- In₂O₇Ti₂ (space group C2/m): DFT-HSE06 unit cell volume (22 atoms) 299.8 Å³
- B1 HLi: DFT-PBEsol unit cell volume 62.72 Å³, number of atoms in the cell 8